Computed values

According to PBE, NaHgOBr [Pmma] has a formation energy of -0.97 eV per atom. At the r2SCAN level, Sc6RuOsAl [Immm] shows a formation energy of -0.39 eV per atom. According to r2SCAN, Ti2NbTaN4 [Cmmm] has a formation energy of -1.52 eV per atom. According to PBEsol, WTaCSi [Pmm2] has a formation energy of -0.09 eV per atom. At the PBEsol level, Na2Te [P63/mmc] shows a formation energy of -0.79 eV per atom. Experimentally, Na2Te (Fm-3m) has a formation enthalpy of -349.4 kJ/mol (298 K). At the r2SCAN level, Na3AgC4 [R-3m] shows a formation energy of 0.30 eV per atom. At the r2SCAN level, Nb3PTe3 [P63/m] shows a formation energy of -0.71 eV per atom. At the r2SCAN level, Rh2ZrIn [Fm-3m] shows a formation energy of -0.83 eV per atom. According to r²SCAN+U, Mg2Mn3Fe7O16 [Pm] has a formation energy of -1.95 eV per atom. At the HSE06 level, VSe [P63/mmc] shows a formation energy of -1.43 eV per atom. According to PBEsol, Na2Dy3O(BO3)3 [P1] has a formation energy of -2.91 eV per atom. According to r2SCAN, LiInBr2 [I-42d] has a formation energy of -1.19 eV per atom. According to r2SCAN, BaCaTi2O6 [R3] has a formation energy of -3.38 eV per atom. According to r²SCAN+rVV10, BaTiN2 [P4/nmm] has a formation energy of -1.60 eV per atom. According to r2SCAN, SrHg2Tl2 [I4/mmm] has a formation energy of -0.29 eV per atom. At the r2SCAN level, Rb6Po2S [P-3m1] shows a formation energy of -1.11 eV per atom. At the r2SCAN level, HCl phase III shows a formation energy of -0.58 eV per atom. According to PBEsol, Rh2CuAl [Pmm2] has a formation energy of -0.40 eV per atom. According to r2SCAN, Th2Ni3S2 [R-3m] has a formation energy of -1.01 eV per atom. According to PBE, LaAuIn [P63/mmc] (treated as non-magnetic) has a formation energy of -0.70 eV per atom. At the PW91 level, NiAs-type SnCu [P63/mmc] shows a formation energy of -0.03 eV per atom. According to PBE, ScIn2Sn2 [Cmmm] has a formation energy of -0.21 eV per atom. According to r²SCAN+rVV10, Eu2SnF6 [I4/mmm] has a formation energy of -3.53 eV per atom. At the r2SCAN level, Re2OsAl4Si2 [P4/mmm] shows a formation energy of -0.54 eV per atom. At the r²SCAN+rVV10 level, CsNaI2F4 [C2/c] shows a formation energy of -1.97 eV per atom. At the r²SCAN+rVV10 level, KHgBi [P63/mmc] shows a formation energy of -0.36 eV per atom. At the r2SCAN level, C14 MoBe2 [P63/mmc] shows a formation energy of -0.33 eV per atom. At the r2SCAN level, NdMgRh4 [F-43m] shows a formation energy of -0.49 eV per atom. At the r²SCAN+rVV10 level, NaAuS [Cmcm] shows a formation energy of -0.71 eV per atom. According to r2SCAN, LaNiGa3 [I4mm] has a formation energy of -0.67 eV per atom. According to optB86b-vdW, (HF)4(NF3) [P1] has a formation energy of -1.23 eV per atom. According to r2SCAN, BeB2O4 [Cmc21] has a formation energy of -2.60 eV per atom.